Simulation summary

Q: What does DFT-r2SCAN give for hexagonal Sc₂MnFe₃ (space group P6₃/mmc, No. 194)?
A: The volume is 14.9 Å³ per atom.